{"compound": "Cr-Ru compound Cr8Ru", "space_group": "I4/mmm", "method": "r2SCAN+rVV10", "total magnetic moment per formula unit [μB]": 0.00}